DFT results

Al2CoFe [No. 10], j: 0.9, double counting: fixed, bands: pbesol, kelvin: 600 / PBEsol+DMFT at 600 K with J = 0.9 eV and a fixed double counting / share of the density of states projected onto magnetic ions at the poorer gap edge in dynamical mean-field theory (0 if there is no gap or a wide band sets it): 0.00 %
ZnAg2SiSSe3 [No. 8], +1.2% equibiaxial strain in (001) / PBEsol / CBM effective mass: 0.11 m_0
amorphous Ge31S50Se19 / r²SCAN+rVV10 (remark: a learned potential made the glass) / harmonic heat capacity at 500 K: 0.447 J/g·K / harmonic heat capacity at 600 K: 0.452 J/g·K
FePTe [No. 14] / r2SCAN / elastic constant C11: 273 GPa / elastic constant C12: 44.6 GPa / elastic constant C13: 57.0 GPa / elastic constant C22: 326 GPa / elastic constant C23: 46.1 GPa / elastic constant C33: 286 GPa
PtLa2Se [No. 123] / PBEsol / E_form: -1.45 eV atom⁻¹
Ti2ZnPbO6 [No. 15] / r2SCAN / zz component of the Pb electric-field-gradient tensor in its principal axis system: 20.2 ×10²¹ V/m² / η of the EFG at Pb: 0.49 / zz component of the Zn electric-field-gradient tensor in its principal axis system: -4.98 ×10²¹ V/m² / η of the EFG at Zn: 0.86 / Zn quadrupolar coupling magnitude: 14.7 MHz / Zn NQR frequency ν_NQR (highest line): 3.97 MHz
rhombohedral CsGeBr3 [No. 160] / r2SCAN / powder d_eff: 23.8 pm/V / d_max for E(2ω) ∥ E(ω): 30.8 pm/V / Miller's rule coefficient Δ: 0.353 pm/V
Ti3C [No. 167] / PBEsol+DMFT / largest long-lived d-shell local moment in the paramagnetic state: 0.128 Bohr magnetons / maximum instantaneous local moment of a d shell: 1.609 Bohr magnetons / quasiparticle mass enhancement: 1.208
GaCuPd2 [No. 123] / LDA / DOS near EF (about ±0.2 eV): 0.175 states/eV per atom / mean Fermi velocity ⟨vF⟩: 6.226 10⁵ m/s
NaNpO5C [No. 31] / r2SCAN / magnetic moment: 0.25 Bohr magnetons per atom
AlVO4 [F-43m], Ge substituting for Al, 25% Ge / r2SCAN / cell spin magnetic moment: 1 Bohr magnetons / maximum local spin moment: 0.215 Bohr magnetons
Au2SrTe2 [No. 164] / r²SCAN+rVV10 / mean vibrational frequency: 88 cm^-1 / Debye temperature from the mean phonon frequency: 168 K / largest gap in the vibrational density of states (VDOS): 0 cm^-1 / ZPE: 16.3 meV per atom / specific heat capacity at constant volume cV (T = 298 K): 0.166 J/g·K
V2Nb5CN6 [No. 156], phosphorus-for-nitrogen substitution (P_N) (site 2 of 6), dopant: P, 16.7% / PBEsol+DMFT / largest long-lived d-shell local moment in the paramagnetic state: 0.075 Bohr magnetons / maximum instantaneous local moment of a d shell: 1.791 Bohr magnetons
Ga2InIr2 [No. 139] / r2SCAN / ωp: 4.16 eV / rms Fermi velocity ⟨v_F²⟩^(1/2): 7.35 ×10⁵ m/s / interconnect figure of merit ρλ: 21.5 ×10⁻¹⁶ Ω m² / ħω_p,min: 2.04 eV / highest plasma frequency ωp in any direction: 4.89 eV / ρ0λ along the best axis: 15.8 ×10⁻¹⁶ Ω m²
CuZrSi2 [No. 129] / PET-OMat-S (machine-learned potential) / lowest zone-center optical phonon frequency (negative if imaginary): 138.6 cm^-1
tetragonal Pb2CsBr5 / B3LYP / isotropic shear modulus: 4.84 GPa / orientation-averaged Young's modulus: 12.2 GPa / Poisson coefficient ν in the isotropic approximation: 0.262 / C11: 16.4 GPa / C12: 11.6 GPa / C13: 3.7 GPa